DFT results

compound & space group & method & result \\
\hline
rhombohedral Tl3SbS3 & R3m & r²SCAN+rVV10 & cell volume (hexagonal axes, Z = 3) 580.6 Å³ \\
orthorhombic stannous sulfate & Pnma & r²SCAN+rVV10 & cell volume V 331.4 Å³; number of formula units Z 4; volume per atom 13.81 Å³ \\
monoclinic Rb2KInBr4 & P2/m & DFT (r2SCAN) & unit cell volume (8 atoms) 311.2 Å³ \\
rhombohedral SrAl2SnO6 & R3 & MACE-MPA-0 (machine-learned potential) & cell volume V (hexagonal axes) 333.9 Å³; number of formula units Z 3; volume per atom 11.13 Å³ \\
rhombohedral ScGaN2 & R-3m & DFT (PBE) & volume of the conventional unit cell (hexagonal axes) 127.3 Å³; number of atoms in the cell 12; volume per atom 10.60 Å³ \\
tetragonal RhAlCu4 & P4/mmm & hybrid DFT (HSE06) & volume of the conventional unit cell 75.21 Å³; number of formula units Z 1; volume per atom 12.54 Å³ \\
hexagonal scandium monoselenide & P-6m2 & DFT (PBEsol) & volume of the conventional unit cell 39.76 Å³; number of formula units Z 1; volume per atom 19.88 Å³ \\
tetragonal dizirconium silicide & I4/mcm & hybrid DFT (HSE06) & volume of the unit cell 231.2 Å³; number of formula units Z 4; volume per atom 19.27 Å³ \\